Computed values

compound  symmetry  theory  remark  magnetization M [μB per atom]
U3Rh2PtZn3  P-62m  r²SCAN  the magnetic order is undecided  0.00
Pr$_2$MgAu$_4$Hg$_2$  R-3m  PBEsol  4f moments left out  0.00
ScZrPd$_2$  Fm-3m  r²SCAN  -  0.00
kyawthuite (bismuth antimonate)  C2/c  HSE06  -  0.00